Calculated properties

- CuPt6Rh2 (C2/m, no. 12): r²SCAN+SOC magneto-crystalline anisotropy energy density K_MCA 2.64 MJ/m³, E_MAE 1.1 meV per magnetic atom, magnetocrystalline anisotropy field μ₀H_A 24 T, magnetic hardness parameter κ 6.50, theoretical maximum energy product 16 kJ/m³, magnetic polarization J (spin only) 0.28 T
- La8Bi4SbTe3 (R-3m), 121Sb Mössbauer spectrum: r²SCAN+rVV10 antimony isomer shift referenced to InSb 1.15 mm/s, e²qQ for Sb 0.78 mm/s, Sb-site V_zz -1.77 ×10²¹ V/m², antimony electric field gradient (EFG) asymmetry parameter 0.00